DFT results

HSE06 run on LiSc2BiO6 (No. 146), Sb-for-Bi substitution, 25% Sb doping finished: a-axis lattice constant = 5.338 Å, unit-cell parameter c = 14.54 Å, ⟨dNN⟩ (dopant site, 6-fold coordination) = 1.991 Å, ΔV_atom/V_atom = -1.038 %
HSE06 run on Cu2ZnSnS4 (No. 82), (110) surface, outermost layer CuSnS2, subsurface S, from the bulk band edges finished: surface electron affinity χ = 4.3 eV
r2SCAN with HSE06 band edges run on pseudowollastonite (CaSiO3) (C2/c), Ca vacancy, site 4a at 0 0 0 (remark: further charges may be stable) finished: full width at half maximum of the emission band at room temperature for electron capture at charge -1 = 0.88 eV
HSE06 run on AgMnHF6 (P1) finished: calculated electronic band gap = 1.6 eV
N12 run on Sr2Zn2In2GaPb3 (No. 5) (remark: doubtful: this method may have relaxed the cell to another structure than the given one) finished: near-Fermi-level density of states (DOS, window half-width ≈ 0.2 eV) = 0.456 states/eV per atom
HSE12s run on HfZrCoNi (No. 38) finished: lowest Γ-point phonon frequency excluding acoustic modes (imaginary reported as negative) = 96.79 cm⁻¹
r2SCAN+rVV10 run on DyH2I (No. 166) finished: in-plane (ab) hole effective mass = 0.30 m₀, c-axis hole effective mass = 5.4 m₀
LDA run on Cu7Ag (No. 225) finished: bulk elastic modulus = 189 GPa